DFT results

Task: estimate the r2SCAN meta-GGA result for LaZn2Si2 [I4/mmm, #139].
Answer: energy above the hull (EAH) 33 meV/atom, E_coh per atom 3.71 eV/atom, total density of states (TDOS) at E_F 0.35 per eV per atom, γ_band 4.20 mJ/(mol K²) and density ρ 5.81 g cm⁻³

Q: What does r2SCAN meta-GGA give for Ag3F4 [P63/m]?
A: The isochoric heat capacity C_V at T = 50 K is 70.0 J/(mol K), the isochoric heat capacity C_V at T = 100 K is 119.0 J/(mol K), the isochoric heat capacity C_V at T = 200 K is 154.7 J/(mol K), the isochoric heat capacity C_V at T = 298 K is 164.5 J/(mol K), the isochoric heat capacity C_V at T = 600 K is 172.2 J/(mol K) and the isochoric heat capacity C_V at T = 1000 K is 173.6 J/(mol K).

Task: estimate the r2SCAN meta-GGA result for Sm3MnGaS7 [P63].
Answer: S_vib(50 K) 40 J/(mol K), S_vib(100 K) 122 J/(mol K), S_vib(200 K) 271 J/(mol K), S_vib(298 K) 376 J/(mol K), S_vib(600 K) 576 J/(mol K) and S_vib(1000 K) 727 J/(mol K)

Q: What does r2SCAN+rVV10 give for amorphous Hf53Al47 oxide (remark: a learned potential made the glass)?
A: The vibrational entropy (300 K) is 2.08 k_B per atom and the zero-point vibrational energy is 77.6 meV/atom.

Q: What does PBEsol+DMFT give for A15 V3Ir (+3.6% biaxial strain parallel to (111))?
A: The electronic specific heat coefficient C_el/T is 9.432 mJ/(mol K²).

Task: estimate the PBEsol+DMFT result for ordered MnAl0.75Ga2.25 [P2/m, #10].
Answer: electronic specific heat coefficient C_el/T 16.008 mJ/(mol K²)

Q: What does r2SCAN meta-GGA give for Hf2Co3Ga [P63/mmc, #194]?
A: The energy above the hull (EAH) is 74 meV/atom, the E_coh per atom is 5.32 eV/atom, the total density of states (TDOS) at E_F is 0.41 per eV per atom, the γ_band is 5.82 mJ/(mol K²), the density ρ is 11.7 g cm⁻³ and the spin-orbit-corrected formation energy per atom is -0.371 eV/atom.

Task: estimate the PBEsol+DMFT result for CoPtCu3Al3 [P4mm].
Answer: electronic specific heat coefficient C_el/T 13.480 mJ/(mol K²)

Task: estimate the r2SCAN meta-GGA result for Sc5Co4Ni [P4/mmm, #123].
Answer: energy above the hull (EAH) 4 meV/atom, E_coh per atom 4.71 eV/atom, total density of states (TDOS) at E_F 0.37 per eV per atom, γ_band 8.7 mJ/(mol K²) and density ρ 5.56 g cm⁻³

Task: estimate the r2SCAN, harmonic result for Ca4SiTe2 [I-42d, #122].
Answer: first phonon band gap edge ratio from r2SCAN (upper/lower, 1 when there is no gap) 1.09, zero-point energy (ZPE) calculated with r2SCAN 26.6 meV/atom and harmonic vibrational entropy at 298 K from r2SCAN 261.8 J/(mol K)

Q: What does PBEsol+DMFT at 600 K with a fixed double counting give for Fe5Co3Al20 [Amm2, #38] (double counting: fixed, bands: pbesol, kelvin: 600)?
A: The DMFT magnetic-ion character of the band-edge states (lesser of the two edge values, 0 if there is no gap or a broad band defines it) is 0.00 % and the electronic heat capacity coefficient by DMFT is 76 mJ/(mol K²).

Q: What does r2SCAN meta-GGA give for NiPd3Se4 [P42/m]?
A: The energy above the hull (EAH) is 5 meV/atom, the E_coh per atom is 3.76 eV/atom, the total density of states (TDOS) at E_F is 0.04 per eV per atom, the γ_band is 0.80 mJ/(mol K²) and the density ρ is 7.43 g cm⁻³.

Task: estimate the r2SCAN meta-GGA result for CaMgZn2Ga2 [P-3m1, #164].
Answer: energy above the hull (EAH) 44 meV/atom, E_coh per atom 2.41 eV/atom, total density of states (TDOS) at E_F 0.29 per eV per atom, γ_band 4.08 mJ/(mol K²) and density ρ 4.82 g cm⁻³

Task: estimate the r2SCAN meta-GGA result for Fe14IrZn [Cmmm, #65].
Answer: energy above the hull (EAH) 13 meV/atom, E_coh per atom 4.66 eV/atom, total density of states (TDOS) at E_F 0.48 per eV per atom, γ_band 18.1 mJ/(mol K²), density ρ 8.93 g cm⁻³ and spin-orbit-corrected formation energy per atom -0.043 eV/atom

Task: estimate the PET-OMat, harmonic, at constant volume, on a structure that the potential relaxed and DFT didn't result for Gd2PdAuSe5 [P-1, #2].
Answer: harmonic heat capacity at 298 K by a learned potential 216.9 J/(mol K)

Q: What does r2SCAN meta-GGA give for ordered ZnGa2.5Al2.5 [C2/m, #12]?
A: The energy above the hull (EAH) is 119 meV/atom, the E_coh per atom is 2.81 eV/atom, the total density of states (TDOS) at E_F is 0.35 per eV per atom, the γ_band is 4.98 mJ/(mol K²) and the density ρ is 4.93 g cm⁻³.

Q: What does r2SCAN meta-GGA give for Cu-doped AuGa2 (Cu on 1/7 Au sites)?
A: The relative formation volume is 0.654 %, the enthalpy of formation is -0.206 eV/atom and the decomposition energy (compound minus competing phases) is -0.0019 eV/atom.

Task: estimate the PBEsol+DMFT result for the (010) surface of Zr2TiN [Immm] (4.1 Å film).
Answer: electronic specific heat coefficient C_el/T 6.436 mJ/(mol K²)

Q: What does r2SCAN meta-GGA give for CaAs2P [P-1, #2]?
A: The energy above the hull (EAH) is 5 meV/atom, the E_coh per atom is 3.50 eV/atom, the total density of states (TDOS) at E_F is 0.007 per eV per atom, the γ_band is 0.060 mJ/(mol K²) and the density ρ is 4.09 g cm⁻³.

Q: What does PBEsol+DMFT give for LuRuZn2 [I4/mmm, #139]?
A: The electronic specific heat coefficient C_el/T is 3.748 mJ/(mol K²).

Task: estimate the r2SCAN+U result for Ba2Cu2NiF12 [P-1, #2].
Answer: isochoric heat capacity C_V at T = 50 K 75 J/(mol K), isochoric heat capacity C_V at T = 100 K 184 J/(mol K), isochoric heat capacity C_V at T = 200 K 311 J/(mol K), isochoric heat capacity C_V at T = 298 K 364 J/(mol K), isochoric heat capacity C_V at T = 600 K 406 J/(mol K) and isochoric heat capacity C_V at T = 1000 K 418 J/(mol K)

Q: What does r2SCAN+U give for Cr(BF4)2 [C2/c, #15]?
A: The isochoric heat capacity C_V at T = 50 K is 47 J/(mol K), the isochoric heat capacity C_V at T = 100 K is 94 J/(mol K), the isochoric heat capacity C_V at T = 200 K is 151 J/(mol K), the isochoric heat capacity C_V at T = 298 K is 188 J/(mol K), the isochoric heat capacity C_V at T = 600 K is 241 J/(mol K) and the isochoric heat capacity C_V at T = 1000 K is 261 J/(mol K).

Q: What does r2SCAN meta-GGA give for Sc11Ru4 [Fm-3m, #225]?
A: The S_vib(50 K) is 54 J/(mol K), the S_vib(100 K) is 171 J/(mol K), the S_vib(200 K) is 370 J/(mol K), the S_vib(298 K) is 507 J/(mol K), the S_vib(600 K) is 759 J/(mol K) and the S_vib(1000 K) is 950 J/(mol K).

Task: estimate the r2SCAN, quasi-harmonic to first order, at constant pressure, with the electrons' part, if any result for SrPtSi3 [I4mm].
Answer: constant-pressure heat capacity C_p at 300 K computed with the r2SCAN functional 117.0 J/(mol K)